Computed values

Crystal, Symmetry, Method, Remark, r²SCAN+U emission energy Eem of Mn²⁺ [eV]
CaMg2N2, P-3m1, "r2SCAN+U, scaled to measurement", "relaxed in a mixed state, so perhaps too high", 1.76